monolayer WSeS stacked on monolayer SnS2 by r2SCAN+rVV10 => E_b 14.9 meV/Å^2, interlayer spacing 3.39 Å, interface dipole energy 0.00677 eV